Simulation summary

We ran rVV10 on HfSeHI (space group Cm) and found that its frequency of the highest optical mode at Γ in the computed cell is 1039 1/cm.

We ran MACE-MPA-0+D3(BJ) (machine-learned potential) on tetragonal lanthanum silver telluride LaAgTe2 (space group P-42_1m, no. 113) (with the lattice vectors of TbAgTe2) and found that its frequency of the highest optical mode at Γ in the computed cell is 196.1 1/cm.

We ran PET-OMat-S (machine-learned potential) on tetragonal Sc-Ta-Fe compound ScTa2Fe3 (space group P4/mmm, no. 123) and found that its frequency of the highest optical mode at Γ in the computed cell is 280.4 1/cm.

When Li2Tl2STe2Se (space group C2) is calculated with optB88-vdW, the frequency of the highest optical mode at Γ in the computed cell is 370.2 1/cm and the formation energy referenced to the C2 phases of Li2Tl2STe3 and Li2Tl2SSe3 is 3.028 meV atom⁻¹.

When orthorhombic As3BiS6 (space group Pmc2_1, no. 26) is calculated with PET-OMAD-S+D3(BJ) (machine-learned potential), the frequency of the highest optical mode at Γ in the computed cell is 349.2 1/cm.